Calculations on cubic SrSi$_2$ with r2SCAN yield an interband part of Im ε(ω) at a photon energy of 0.5 eV of 2.6, an interband part of Im ε(ω) at a photon energy of 0.75 eV of 3.0, an interband part of Im ε(ω) at a photon energy of 1 eV of 3.7, an interband part of Im ε(ω) at a photon energy of 1.25 eV of 3.7, an interband part of Im ε(ω) at a photon energy of 1.5 eV of 13 and an interband part of Im ε(ω) at a photon energy of 2 eV of 24.
With HSE06, we obtain for Ra3SrCa2Mo2O12 [P-4m2] a theoretical band gap including spin-orbit coupling of 3.44 eV.
Calculations on the chromium tin vanadium oxide CrSnVO$_6$ [P4$_2$nm] with r2SCAN+U and HSE06 yield a maximum polar LO phonon wavenumber of 781 cm^-1.
With r2SCAN+rVV10, we obtain for Nb(110) on Nb$_2$C(0001) an interfacial work of separation of 5.07 J/m², a W$_{adh}$ (upper limit 2 × metal surface energy) of 4.96 J/m², a contact angle θ of 0 degrees and an interfacial spacing d of 2.45 Å.
Calculations on Gd2W4O15 [P-1] with r2SCAN shifted to the HSE06 gap yield a refractive index n at 34° from [100] (λ = 589 nm) of 2.00, a refractive index at 589 nm at 30° to the c axis of 2.02 and a refractive index n at 50° from [010] (λ = 589 nm) of 2.05.
With r2SCAN, we obtain for Sc2Ir3Ga [P63/mmc] a D(E$_F$) of 0.43 per eV per atom.
With r2SCAN, we obtain for Aurivillius-phase SrBi$_2$Nb$_2$O$_9$ [Cmc2$_1$] an elastic stiffness C11 of 119 GPa, an elastic stiffness C12 of 49.8 GPa, an elastic stiffness C13 of 29.7 GPa, an elastic stiffness C22 of 187 GPa, an elastic stiffness C23 of 19.3 GPa and an elastic stiffness C33 of 153 GPa.
With PET-OMat-S (machine-learned potential), we obtain for PbSi3Ge4 [Pm] a lowest Γ-point phonon frequency excluding acoustic modes (imaginary reported as negative) of 50.08 cm^-1.